Simulation summary

| Crystal | Symmetry | Method | Result |
|---|---|---|---|
| MoGeSi | #63 | GGA-PBEsol | volume of the conventional unit cell 169.2 Å³; number of formula units Z 4 |
| Cs2PuI5Cl | #8 | r2SCAN+U | cell volume (Z = 2) 837.4 Å³ |
| Th2AuSb3 | P-4m2 | GGA-PBE | unit cell volume (Z = 1) 171.2 Å³ |
| AuSbTe2 | #160 | GGA-PBE | conventional cell volume (hexagonal axes) 333.6 Å³; number of formula units Z 3 |
| Al4BP5 | #119 | GFN1-xTB (tight binding) | unit cell volume 390.0 Å³; number of formula units Z 2 |
| delta-MoN | #186 | r²SCAN | unit cell volume (16 atoms) 160.6 Å³; volume per atom 10.04 Å³ |
| Tb5C2Br9 | #14 | r2SCAN+rVV10 | conventional cell volume 1809 Å³; number of formula units Z 4; volume per atom 28.26 Å³ |
| TiIn3O6 | R3 | SevenNet-0 (machine-learned potential) | cell volume V (hexagonal axes) 382.9 Å³; number of atoms in the cell 30 |
| LiTiO2 | #141 | r²SCAN | unit-cell volume 137.9 Å³; number of atoms in the cell 16 |
| RbTlSeO3 | #164 | r²SCAN | conventional cell volume (Z = 2) 254.6 Å³ |
| HfPd5 | F-43m | GGA-PBE | unit cell volume (Z = 4) 396.5 Å³ |
| Cu2Al2SeS3 | #5 | r2SCANh | unit-cell volume (16 atoms) 306.1 Å³ |
| Au4GeSb3 | #221 | GAM | volume of the conventional unit cell (8 atoms) 200.7 Å³; volume per atom 25.08 Å³ |
| Y2CoRuAl | #44 | r²SCAN | unit cell volume 195.1 Å³; number of atoms in the cell 10; volume per atom 19.51 Å³ |
| LaCu5 | #216 | r²SCAN | conventional cell volume 364.3 Å³; number of formula units Z 4 |
| V5S6 | P-31c | PET-OMat-S (machine-learned potential) | volume of the unit cell (Z = 2) 328.1 Å³ |